Calculations on K2UB2O7 (C2/c) with r2SCAN yield a volume of 14.8 Å³/atom. Calculations on Ta3WC4 (#221) with PET-MAD-S 1.6 (machine-learned potential) yield a formation energy of -0.48 eV/atom. With r2SCAN+rVV10 with HSE06 band edges, we obtain for V(Sb) in InSbS (#12) a zero phonon line (electron capture at charge 0) of 0.88 eV, a relaxation energy (electron capture at charge 0) of 0.22 eV, a mean phonon energy (electron capture at charge 0) of 17 meV, a lower bound on the Huang Rhys factor (electron capture at charge 0) of 12.5, a classical barrier to nonradiative capture (electron capture at charge 0) of 0.51 eV and an emission peak if radiative (electron capture at charge 0) of 0.66 eV. Calculations on Cl on S's site next to interstitial H in zinc-blende ZnS (F-43m) with r2SCAN (remark: Cl_S–H_i(+2) is lower with its parts further apart) yield a transition level above valence band (+2/0) of 0.99 eV. With r2SCANh, we obtain for RhAs3 (#204) an isotropic shear modulus of 88.9 GPa, an isotropic Young's modulus of 218 GPa, an isotropic Poisson's ratio of 0.228, an elastic constant C11 of 261 GPa, an elastic constant C12 of 70.1 GPa and an elastic constant C13 of 70.1 GPa. With r2SCAN+rVV10, we obtain for Rb2TcBrCl5 (#107) an energy above hull of 4 meV/atom, a cohesive energy of 3.49 eV/atom and a density of 3.52 g/cm³. With r2SCAN, we obtain for Co5O8 (F-43m) a largest atomic moment of 2.65 μB, a magnetisation of 0.46 T, a size of the spin polarisation at Fermi level of 100 % and a lead of parallel spins over the best other order of 53 meV per magnetic atom. Calculations on Al(Si) in α-Si3N4 (#159) (6c site (0.09, 0.83, 0.29), most favorable growth conditions for this defect) with r2SCAN with HSE06 band edges (remark: further charges may be stable) yield a formation energy with Fermi level at valence band top (charge 0) of 1.97 eV and a formation energy with Fermi level at valence band top (charge -1) of 3.08 eV. With r2SCAN, we obtain for RhCu5 (#65) a colour CIELAB (L*) of 84, a colour CIELAB (a*) of 1, a colour CIELAB (b*) of 4 and a colour CIELAB (C*) of 4. With r2SCAN+U, we obtain for GdMn3V4O12 (#148) (remark: has imaginary modes) a most imaginary phonon frequency of -355 cm-1. Calculations on CaCo2Ga2 (I4/mmm) with r2SCAN yield a colour CIELAB (L*) of 79, a colour CIELAB (a*) of -2, a colour CIELAB (b*) of 1 and a colour CIELAB (C*) of 2. Calculations on the (10-10) surface of WMoC (P-3m1) (5.3 Å film) with r2SCAN+SOC yield a work function of 3.83 eV. With r2SCAN, we obtain for Sr4Cu3Zn (Pmm2) an electrons per atom (filled shells, Cu 3d) of 9.9, a band centre from the Fermi level (filled shells, Cu 3d) of -2.93 eV, an electrons per atom (filled shells, Zn 3d) of 10 and a band centre from the Fermi level (filled shells, Zn 3d) of -7.41 eV. Calculations on the (001) facet of SrMn2Co2Ga2Ge2 (#99) with r2SCAN yield a surface energy of 1.00 J/m2. With r2SCAN+rVV10, we obtain for PdAu2Bi4 (#12) a states at Fermi level with spin-orbit coupling of 0.52 per eV per atom. Calculations on AcCu2GeSi (I4mm) with r2SCAN yield a states at the Fermi level per eV per atom of its element (Ac 6d) of 0.36, a states at the Fermi level per eV per atom of its element (Ac 5f) of 0.10, a states at the Fermi level per eV per atom of its element (Cu 3d) of 0.11, a states at the Fermi level per eV per atom of its element (Ge 4s) of 0.026, a states at the Fermi level per eV per atom of its element (Ge 4p) of 0.31 and a states at the Fermi level per eV per atom of its element (Si 3p) of 0.29. Calculations on Sr2ZnAsP (#36) with r2SCAN+rVV10 yield an elastic constant (C11) of 114 GPa, an elastic constant (C12) of 38.8 GPa, an elastic constant (C13) of 29.6 GPa, an elastic constant (C22) of 49.1 GPa, an elastic constant (C23) of 40.7 GPa and an elastic constant (C33) of 63.2 GPa. Calculations on Ba3Bi2F (#63) with r2SCAN+rVV10 yield an interband ε2 (0.5 eV) of 4.9, an interband ε2 (0.75 eV) of 3.8, an interband ε2 (1 eV) of 4.6, an interband ε2 (1.25 eV) of 2.9, an interband ε2 (1.5 eV) of 2.5 and an interband ε2 (2 eV) of 4.7. Calculations on Bi12NiO20 (#197) with HSE06 yield a calculated least direct gap of 0.92 eV, a density of 9.01 g/cm³ and an energy above competing phases of 57 meV/atom. With r2SCAN+rVV10, we obtain for Pm-3n Cr3Si(100) on Ia-3 Lu2O3(100) (remark: this method failed a lab check: work of separation) a work of separation of 2.40 J/m². With r2SCAN, we obtain for a random solid solution of (Lu0.875Gd0.125)2O3 (#206) a formation energy of -3.84 eV/atom. Calculations on Ag3CrF6 (#167) with r2SCAN+U yield a net magnetic moment of 0.30 μB/atom. With r2SCAN, we obtain for La2Sc3Rh2 (C2/m) a states at the Fermi level per eV per atom of its element (La 5d) of 1.30, a states at the Fermi level per eV per atom of its element (La 4f) of 0.12, a states at the Fermi level per eV per atom of its element (Sc 3d) of 0.85 and a states at the Fermi level per eV per atom of its element (Rh 4d) of 0.19. Calculations on ZrSn2S5Se (#156) with r2SCAN+D3(BJ) yield a formation energy of -0.97 eV/atom. Calculations on Ta4AlC3(0001) grown on CaSe(100) with r2SCAN+rVV10 yield a shortest distance across of 2.75 Å and an interface dipole of 2.47 eV. With r2SCAN, we obtain for Zr3NiIr2InGa2 (Amm2) (remark: metallic, and in good metals electrons carry most of the heat) a bulk over shear modulus of 2.56, a longitudinal sound speed of 4.86 km/s, a transverse sound speed of 2.46 km/s, a mean sound speed of 2.76 km/s, a Debye temperature of 318 K and a minimum lattice thermal conductivity of 0.82 W/(m K). With PET-OMAD-S+D3(BJ) (machine-learned potential), we obtain for LiLuC (#216) a lowest optical phonon at the zone centre (negative if imaginary) of 423.9 cm⁻¹, a mean lattice thermal conductivity at 300 K of 22.07 W/(m K) and a mean lattice thermal conductivity at 300 K with a single isotope of each element of 22.14 W/(m K). Calculations on LaCrO3 (#167) (temperature: 600) with HSE06 (remark: without scattering by spins) yield a lattice thermal conductivity in its best direction at 600 K by the Boltzmann equation in HSE06 of 2.21 W/(m K), a mean lattice thermal conductivity with one isotope of each element at 600 K by the Boltzmann equation in HSE06 of 1.94 W/(m K), a lattice thermal conductivity along a at 600 K by the Boltzmann equation in HSE06 of 1.80 W/(m K), a lattice thermal conductivity along b at 600 K by the Boltzmann equation in HSE06 of 1.80 W/(m K) and a lattice thermal conductivity along c at 600 K by the Boltzmann equation in HSE06 of 2.21 W/(m K). With r2SCAN, we obtain for Mg4In2Ga (#71) a volume of 22.4 Å³/atom. Calculations on TiTa2Nb3 (#12) with r2SCAN yield a states at Fermi level with spin-orbit coupling of 1.49 per eV per atom and a cohesive energy with spin-orbit coupling of 6.44 eV/atom. Calculations on Mg3Pd4Ag (#166) with r2SCAN yield a states at the Fermi level of 0.38 per eV per atom. With r2SCAN+U, we obtain for Ni2VBO6 (#62) an electron mass (along c) of 6.3 m_e, an electron mass (along b) of 27 m_e and an electron mass (along a) of 40 m_e.